First-principles data

Cu2LaGe3 in I4/mmm, #139
functional: r2SCAN
E_above_hull: 70 meV/atom
cohesion energy: 4.32 eV atom⁻¹
total density of states (TDOS) at E_F: 0.29 per eV per atom
bare Sommerfeld coefficient: 4.14 mJ/(mol K²)
density: 7.27 g/cc

Al2ZnV in I-4m2, #119
functional: r2SCAN
E_above_hull: 51 meV/atom
cohesion energy: 3.55 eV atom⁻¹
total density of states (TDOS) at E_F: 0.33 per eV per atom
bare Sommerfeld coefficient: 3.12 mJ/(mol K²)
density: 4.94 g/cc